Computed values

When HfSiO4 with a crystalline Ir3Cu overlayer, with 7 interfacial O atoms per nm² is calculated with r²SCAN with HSE06 band edges (remark: a learned potential made the glass; doubtful), the hole barrier is 2.354 eV. When SiO2 with a La3Ir overlayer is calculated with r²SCAN with HSE06 band edges (remark: a learned potential made the glass; doubtful), the hole barrier is 6.298 eV. We ran r²SCAN with HSE06 band edges on Al2O3 with a crystalline Mo3Ti overlayer, with 2 interfacial O atoms per nm² (remark: a learned potential made the glass; doubtful) and found that its hole barrier is 4.234 eV. We ran r²SCAN with hybrid band edges on the Hf2La2O7/4H-SiC heterojunction (remark: a learned potential made the glass) and found that its hole barrier is 2.034 eV. When HfSiO4 with an Ir3Ni overlayer is calculated with r²SCAN with HSE06 band edges (remark: a learned potential made the glass; doubtful), the hole barrier is 3.752 eV. We ran r²SCAN with HSE06 band edges on HfO2 with a largely disordered AlBa overlayer (remark: a learned potential made the glass; doubtful) and found that its hole barrier is 4.655 eV. We ran r²SCAN with HSE06 band edges on HfO2 with a LaSr overlayer (remark: a learned potential made the glass; doubtful) and found that its hole barrier is 4.64 eV. When the Ca0.9Hf0.1O1.1/4H-SiC heterojunction is calculated with r²SCAN with hybrid band edges (remark: a learned potential made the glass), the hole barrier is 2.757 eV.